First-principles data

crystal; space group; theory; remark; result
CaB2H8; Pmna, No. 53; r2SCAN; -; energy above competing phases 240 meV/atom
Bi3Ga5O12; Ia-3d; HSE06; with spin-orbit coupling; energy above competing phases 54 meV/atom
Al30MnGeO48; P1, No. 1; r2SCAN; -; energy above competing phases 116 meV/atom
AlMgSr2N3; P-1, No. 2; r2SCAN; -; "energy above competing phases 106 meV/atom; cohesive energy 4.31 eV/atom"
Sn2K2O3; I213, No. 199; r2SCAN+rVV10; -; energy above competing phases -50 meV/atom
Sn2Au2O3; Pm, No. 6; r2SCAN+rVV10; -; energy above competing phases 43 meV/atom
Sn8InZn7Cu16PTe7Se24; Cm, No. 8; HSEsol; -; energy above competing phases 24 meV/atom
Re7Ir; P63/mmc; r2SCAN; with spin-orbit coupling; energy above competing phases 44 meV/atom
Mo7Nb8SbO32; Fmm2, No. 42; HSE06; -; energy above competing phases 72 meV/atom
Cu4Sc3Ge4; Immm, No. 71; r2SCAN; -; "energy above competing phases -35 meV/atom; states at Fermi level 0.20 per eV per atom"
Sn4KSe8; R-3m, No. 166; r2SCAN+rVV10; with spin-orbit coupling; energy above competing phases 31 meV/atom